Calculated properties

Zn0.6875Cd0.3125Se0.8125Te0.1875/Zn0.3125Cd0.6875S0.625Te0.375 on InP(001)
functional: HSE06 with spin–orbit coupling
conduction band offset ΔEc (positive if lower in Zn0.6875Cd0.3125Se0.8125Te0.1875): -0.129 eV
valence band offset ΔEv (positive if lower in Zn0.3125Cd0.6875S0.625Te0.375): -0.257 eV
calculated bandgap of Zn0.6875Cd0.3125Se0.8125Te0.1875: 1.674 eV

2H-gallium(III) arsenide, n-type carriers
functional: r2SCAN with spin–orbit coupling
peak τ-scaled power factor σS²/τ at 300 K under the constraint abs(S) ≥ 100 μV K⁻¹: 3.0 ×10¹⁰ W/(m K² s)
peak τ-scaled power factor σS²/τ at 600 K under the constraint abs(S) ≥ 100 μV K⁻¹: 60 ×10¹⁰ W/(m K² s)

BaCoAl4Si2 [P4/mmm, tetragonal]
functional: r2SCAN meta-GGA
wavelength of the reflectance dip: 510 nm
reflectance at the dip minimum: 47 %

Sr2CaWN4 [Pmn2_1, orthorhombic]
functional: r2SCAN meta-GGA
largest linear electro-optic coefficient: 3.64 pm/V
maximum electro-optic figure of merit n³r: 37.0 pm/V
largest n³r divided by the dielectric constant along the field: 3.24 pm/V

Ag2GeTe2S [Cmc2_1, orthorhombic]
functional: HSE06 with spin–orbit coupling
intrinsic Seebeck coefficient along the a axis at 600 K: -153 μV/K
intrinsic Seebeck coefficient along the a axis at 900 K: -15 μV/K
intrinsic Seebeck coefficient along the b axis at 600 K: -393 μV/K
intrinsic Seebeck coefficient along the b axis at 900 K: -200 μV/K
Seebeck tensor component Scc at 600 K without doping: -459 μV/K
Seebeck tensor component Scc at 900 K without doping: -274 μV/K

Zr2WAl3 [R-3m]
functional: r2SCAN meta-GGA
bare Drude plasma energy: 3.68 eV
unscreened plasma energy (minimum over polarisation directions): 2.96 eV
energy of the lowest plasmon mode: 17.13 eV
solar absorptance of an opaque sample: 44 %
visible light transmission (VLT) through a 10 nm film: 27 %
hyperbolic window width: 0.00 eV

BaSrAg5Al5 [Amm2]
functional: r2SCAN meta-GGA
first-neighbor distance r(Ag–Al): 2.63 Å
first-neighbor distance r(Sr–Ag): 3.37 Å
first-neighbor distance r(Ba–Ag): 3.47 Å

Cu2PaF8 [Fmm2, orthorhombic]
functional: r2SCAN+U
average net Bader charge per Cu atom: 1.19 e
average net Bader charge per Pa atom: 3.29 e
average net Bader charge per F atom: -0.71 e

Nb2FeAl3 [P6_3/mmc, hexagonal]
functional: r2SCAN meta-GGA
worst-axis resistivity scaling figure of merit ρ0 × λ: 29.6 ×10⁻¹⁶ Ω m²

Cs2RbPbBr5 [Immm, orthorhombic]
functional: r2SCAN+rVV10
average volume per atom: 44.4 Å³ per atom

(1 1 1) vacancy-ordered double perovskite cesium hexabromotellurate surface, 6.3 Å thick film
functional: GGA-PBEsol
E_vac − E_VBM: 5.96 eV

FePdCu [C2/m, monoclinic]
functional: r2SCAN meta-GGA
stiffness coefficient c44: 86.9 GPa
stiffness coefficient c55: 60.3 GPa
stiffness coefficient c66: 87.0 GPa
stiffness coefficient c15: 23.4 GPa
stiffness coefficient c25: 5.6 GPa
stiffness coefficient c35: -37.3 GPa

Sn3WO6 [P1, triclinic]
functional: r2SCAN meta-GGA
calculated bandgap: 2.54 eV

BaTaSbS6 [P312, trigonal]
functional: r2SCAN+rVV10
hole eff. mass (ab plane): 1.8 m₀
c-axis hole effective mass: 1.6 m₀

MgZr2Au3, (101)-cut slab, t_film ≈ 12 Å, surface ∥ parent {301}_tet, Cu replacing the outermost Au
functional: GGA-PBEsol
calculated bandgap: 0.00 eV

Ge3Cl8 [F-43c, cubic], under 4 GPa pressure
functional: r2SCAN+D3(BJ)
average electron effective mass: 1.43 m₀

MgTa2O6 [P42/mnm], F on O's site, site 8j at 0.3 0.3 0.32, in the growth that favours it most
functional: r2SCAN with HSE06 band edges
remark: further charges may be stable
defect formation energy E^f for a mid-gap Fermi level: -1.08 eV

Y2Pt3AuGe4 [P-4m2, tetragonal]
functional: r2SCAN meta-GGA
average net Bader charge per Y atom: 1.82 e
average net Bader charge per Pt atom: -1.29 e
average net Bader charge per Au atom: -0.77 e
average net Bader charge per Ge atom: 0.25 e

(1 1 0) MnFe4PtNi4 surface [P4mm, tetragonal], 5.4 Å thick film
functional: GGA-PBEsol
WF: 4.83 eV

Sr2ScSbO6 [C2/m, monoclinic]
functional: r2SCAN meta-GGA
high-frequency dielectric constant ε∞: 3.90
ionic permittivity: 15.9
index of refraction (n): 1.97
n_max − n_min: 0.013
reflectance R (hν < Eg): 0.107
electronic part of the polarisability (αel): 15.3 Å³ per formula unit

NbMo4N3 [C2/m, monoclinic]
functional: PBEsol with the coupling to phonons
linear specific heat coefficient: 25.72 mJ/(mol K²)

KTlSnSe2 [C2/m, monoclinic]
functional: HSE06 hybrid DFT
calculated bandgap: 1.37 eV

AsPS3 [Ima2]
functional: r2SCAN+rVV10 and r2SCAN
electron–LO-phonon coupling constant αe: 1.39
electron-polaron binding energy Eb: 31 meV
electron polaron mass: 1.3 m₀
hole Fröhlich parameter αh: 1.26
binding energy of the hole polaron: 29 meV
hole polaron effective mass: 1.1 m₀

CuZn2P2O8 [P-1, triclinic]
functional: r2SCAN meta-GGA
E_f: -1.99 eV per atom

Sc2NiPt [P4/mmm, tetragonal]
functional: r2SCAN meta-GGA
electronic density of states at the Fermi level N(EF): 0.61 per eV per atom

LaMgIrSi2 [I-4m2, tetragonal]
functional: r2SCAN meta-GGA
reflectance at 450 nm: 42 %
reflectance at 550 nm: 48 %
reflectance at 633 nm: 46 %
reflectance at 650 nm: 45 %

Cu2SnSiP4 [I-4, tetragonal]
functional: BEEF-vdW
average volume per atom: 20.1 Å³ per atom

Sr2CrO3Br [P4/nmm, tetragonal]
functional: r2SCAN+U+rVV10
energy above hull (E_hull): 0.0 meV atom⁻¹
ρ: 5.13 g cm⁻³

SrCaCoN2 [C2/m]
functional: r2SCAN meta-GGA
bulk elastic modulus: 52 GPa

TaMnNiPt [Pmmm, orthorhombic]
functional: r2SCAN with spin–orbit coupling
m_orb(Ni) for M ∥ b: -0.014 μB

La2PtMgN [P4/mmm, tetragonal]
functional: r2SCAN meta-GGA
remark: without LO-TO splitting
highest Γ-point phonon frequency: 613 cm^-1

Rb2PdCrS4 [Fddd, orthorhombic]
functional: r2SCAN+rVV10 shifted to the HSE06 gap
refractive index extrapolated to infinite wavelength: 2.62
high-frequency dielectric constant ε∞: 6.85
refractive index n (λ = 589 nm): 2.98
long-wavelength refractive-index anisotropy: 0.611
double refraction for 589 nm light: 1.703
photon energy at which the direct absorption coefficient reaches 1 μm⁻¹: 1.36 eV